hexagonal Sr5Pb3ZnO12 [P-62m, #189]
functional: r²SCAN
O 2p PDOS per atom integrated over occupied states: 5.1
normalized first moment of the occupied O 2p projected density of states about the VBM: -1.26 eV

monoclinic Y2Hf4Al3N3 [C2/c, #15]
functional: r²SCAN
N 2p PDOS per atom integrated over occupied states: 4.0
occupied N 2p band center relative to the Fermi level: -5.17 eV

orthorhombic MnRhPt14 [Amm2, #38]
functional: r²SCAN
Mn 3d PDOS per atom integrated over occupied states: 5.5
occupied Mn 3d band center relative to the Fermi level: -2.84 eV
Rh 4d PDOS per atom integrated over occupied states: 8.2
occupied Rh 4d band center relative to the Fermi level: -2.72 eV
Pt 5d PDOS per atom integrated over occupied states: 8.9
occupied Pt 5d band center relative to the Fermi level: -3.44 eV

tetragonal Ni6SnSb [P4/mmm, #123]
functional: r²SCAN
Sb 5s PDOS per atom integrated over occupied states: 1.6
occupied Sb 5s band center relative to the Fermi level: -11.10 eV
Sb 5p PDOS per atom integrated over occupied states: 3.5
occupied Sb 5p band center relative to the Fermi level: -5.55 eV

rhombohedral La3Cu2Ga7 [R-3m, #166]
functional: r²SCAN
La 5d PDOS per atom integrated over occupied states: 2.3
occupied La 5d band center relative to the Fermi level: -2.26 eV
La 4f PDOS per atom integrated over occupied states: 0.2
occupied La 4f band center relative to the Fermi level: -1.52 eV
Cu 3d PDOS per atom integrated over occupied states: 9.7
occupied Cu 3d band center relative to the Fermi level: -3.43 eV

orthorhombic Ba3GaSe4Cl [Pnma, #62]
functional: r2SCAN+rVV10
Ba 5p PDOS per atom integrated over occupied states: 6.0
normalized first moment of the occupied Ba 5p projected density of states about the VBM: -12.38 eV
Ga 4s PDOS per atom integrated over occupied states: 1.0
normalized first moment of the occupied Ga 4s projected density of states about the VBM: -7.22 eV
Ga 4p PDOS per atom integrated over occupied states: 1.9
Se 4p PDOS per atom integrated over occupied states: 5.1

Ag2MnO2(PO4) [C2/m]
functional: r2SCAN+U
Ag 4d PDOS per atom integrated over occupied states: 9.7
occupied Ag 4d band center relative to the Fermi level: -2.48 eV
Mn 3d PDOS per atom integrated over occupied states: 4.8
occupied Mn 3d band center relative to the Fermi level: -4.48 eV
P 3p PDOS per atom integrated over occupied states: 1.0
occupied P 3p band center relative to the Fermi level: -6.47 eV

hexagonal Ag3Au3Al2 [P-62m, #189]
functional: r²SCAN
Ag 4d PDOS per atom integrated over occupied states: 9.9
occupied Ag 4d band center relative to the Fermi level: -4.83 eV
Au 5d PDOS per atom integrated over occupied states: 9.7
occupied Au 5d band center relative to the Fermi level: -5.43 eV
Al 3p PDOS per atom integrated over occupied states: 2.6
occupied Al 3p band center relative to the Fermi level: -4.30 eV